DFT results

- AlInBSb3 [Cm]: r²SCAN Sb-site bond distance averaged over the first neighbor shell 2.491 Å